Computed values

Q: What does PBE+U give for B6 Co2 Gd3 [P63/m]?
A: The volume of the unit cell (22 atoms) is 312.4 Å³ and the volume per atom is 14.20 Å³.

Q: What does r²SCAN give for Fe7 N2 Pt1 [Fm-3m]?
A: The volume of the unit cell is 446.4 Å³ and the number of atoms in the cell is 40.

Q: What does GGA-PBEsol give for TaTiPtAl3 [P-6m2]?
A: The volume of the unit cell is 183.8 Å³ and the number of formula units Z is 2.

Q: What does GGA-PBEsol give for Mg5 Pb1 [R32]?
A: The volume of the unit cell (hexagonal axes) is 419.4 Å³ and the number of formula units Z is 3.

Q: What does r²SCAN give for Mo3 Re1 Si8 [P4/mmm]?
A: The volume of the unit cell is 159.0 Å³, the number of formula units Z is 1 and the volume per atom is 13.25 Å³.

Q: What does MACE-MPA-0 (machine-learned potential) give for rock-salt GaAs?
A: The volume of the unit cell is 151.6 Å³ and the number of formula units Z is 4.

Q: What does GGA-PBEsol give for Co1 Pd1 Si2 [P21]?
A: The volume of the unit cell is 97.47 Å³ and the number of atoms in the cell is 8.

Q: What does MS1 give for Mg3 S2 Se1 [Pm]?
A: The volume of the unit cell (Z = 2) is 288.0 Å³.

Q: What does HSE06+D3(BJ) give for C4H5N3S [P-1]?
A: The volume of the unit cell (Z = 2) is 278.3 Å³ and the volume per atom is 10.70 Å³.

Task: estimate the r²SCAN result for Ba1 Ge2 Ni1 Sn1 [I4mm].
Answer: volume of the unit cell 221.2 Å³ and number of atoms in the cell 10

Q: What does GGA-PBEsol give for Pb2HfZrO6 [P4/mmm]?
A: The volume of the unit cell (10 atoms) is 140.9 Å³.

Task: estimate the Tersoff (force field) result for Ge3 Si1 [P-4m2].
Answer: volume of the unit cell 87.73 Å³ and number of atoms in the cell 4

Task: estimate the HSE result for Mn1 Pb1 Pd2 [Fm-3m].
Answer: volume of the unit cell 279.8 Å³ and number of atoms in the cell 16

Q: What does vdW-DF-cx give for half-Heusler TiCoSb?
A: The volume of the unit cell (Z = 4) is 198.1 Å³ and the volume per atom is 16.51 Å³.

Task: estimate the r2SCAN+U result for Fe2 O5 V1 [C2/c].
Answer: volume of the unit cell (32 atoms) 328.6 Å³

Task: estimate the r²SCAN result for Cu1 In2 Li2 [R-3m].
Answer: volume of the unit cell (hexagonal axes, Z = 3) 254.4 Å³

Task: estimate the MS-B86bl result for Cu4 In1 Mg1 [F-43m].
Answer: volume of the unit cell 342.4 Å³ and number of formula units Z 4

Q: What does GGA-PBEsol give for fluorite TiO2 [Fm-3m]?
A: The volume of the unit cell (12 atoms) is 109.3 Å³.

Task: estimate the SevenNet-l3i5 (machine-learned potential) result for B2 La4 N2 O3 [Cm].
Answer: volume of the unit cell 320.5 Å³ and number of formula units Z 2

Task: estimate the r2SCAN+D4 result for MgCd2Zn2S5 [Cm].
Answer: volume of the unit cell 441.9 Å³ and number of formula units Z 2

Q: What does vdW-DF-cx give for Pt1 Te2 [P-3m1]?
A: The volume of the unit cell is 75.48 Å³ and the number of atoms in the cell is 3.

Task: estimate the HSE result for alpha-PbO2 [Pbcn].
Answer: volume of the unit cell (12 atoms) 162.0 Å³

Q: What does HSE give for Nb1 Ni2 Si2 [I4/mmm]?
A: The volume of the unit cell (Z = 2) is 126.6 Å³.

Q: What does HISS give for Cl6 Li1 Rb1 Te1 [P312]?
A: The volume of the unit cell is 281.0 Å³ and the number of formula units Z is 1.

Q: What does GGA-PBE give for B4 S5 Sn2 Ti9 [P3m1]?
A: The volume of the unit cell is 277.0 Å³, the number of atoms in the cell is 20 and the volume per atom is 13.85 Å³.

Q: What does r²SCAN give for FeAs2 [Pnnm]?
A: The volume of the unit cell (Z = 2) is 90.00 Å³ and the volume per atom is 15.00 Å³.

Q: What does HSE give for Ba1 O3 [Aea2]?
A: The volume of the unit cell is 271.5 Å³ and the number of atoms in the cell is 16.

Task: estimate the r2SCAN+rVV10 result for Pt2 S2 Te4 Zr1 [P3m1].
Answer: volume of the unit cell 217.7 Å³ and number of formula units Z 1

Task: estimate the BKS (force field) result for O2 Si1 [C2221].
Answer: volume of the unit cell (24 atoms) 355.2 Å³ and volume per atom 14.80 Å³

Task: estimate the r²SCAN result for Ag1 As2 Cu1 Sr2 [Amm2].
Answer: volume of the unit cell 285.2 Å³, number of formula units Z 2 and volume per atom 23.76 Å³

Task: estimate the r²SCAN result for Ba1 H8 Rh1 [Fm-3m].
Answer: volume of the unit cell 357.2 Å³, number of formula units Z 4 and volume per atom 8.930 Å³

Q: What does r²SCAN give for Hf1 N4 Sc3 [Pm-3m]?
A: The volume of the unit cell (8 atoms) is 90.88 Å³.